{"formula": "TcMoO5", "sg": "P-62m", "xc": "r²SCAN+U", "remark": "the magnetic order is undecided", "net moment [μB/formula unit]": 0.33}
{"formula": "Fe3Ta2Zr", "sg": "P4/mmm", "xc": "AM05", "net moment per formula unit [μB]": 1.81}
{"formula": "K2InH2(BH4)", "sg": "P21/m", "xc": "r²SCANh", "magnetic moment [μB per formula unit]": 0.00}
{"formula": "TaVS5", "sg": "Amm2", "xc": "PBEsol", "remark": "another spin order may be lower", "magnetic moment per formula unit [μB]": 0.72}
{"formula": "SnSr2Cl6", "sg": "P-62m", "xc": "r²SCAN+rVV10", "magnetic moment per formula unit [μB]": 0.00}
{"formula": "YbMgSn", "sg": "P63mc", "xc": "r2SCAN", "total spin moment per formula unit [μB]": 0.00}
{"formula": "CuMg2", "sg": "Fddd", "xc": "PBE", "total magnetic moment per formula unit [Bohr magnetons]": 0.00}
{"formula": "Fe3Ba4F14", "sg": "P-62m", "xc": "r2SCAN", "remark": "another spin order may be lower", "total magnetic moment [μB per formula unit]": 4.0}
{"formula": "FeCrCl3Br3", "sg": "R3", "xc": "LDA", "remark": "another spin order may be lower", "total spin moment per formula unit [μB]": 1.99}
{"formula": "PdNi15Si8O32", "sg": "C2/m", "xc": "r²SCAN+U", "remark": "the magnetic order is undecided", "total spin moment [μB per formula unit]": 4.00}
{"formula": "RhReMo6", "sg": "Pm-3", "xc": "r2SCAN", "net magnetic moment [μB per formula unit]": 0.00}
{"formula": "LuCuS2", "sg": "R-3m", "xc": "r²SCAN+rVV10", "total magnetic moment [μB/formula unit]": 0.00}